Within r2SCAN+rVV10 with HSE06 band edges, F-43m CdS(100) on P4/nmm AcOCl(001) is found to have a VBM of CdS relative to AcOCl of 1.22 eV and a CBM of CdS relative to AcOCl of -2.36 eV. rhombohedral MgB₉N(0001) on top of cubic AgCl(100) was studied in r2SCAN+rVV10 with HSE06 band edges, where its VBM of MgB₉N relative to AgCl equals 0.959 eV and its CBM of MgB₉N relative to AgCl equals 0.954 eV.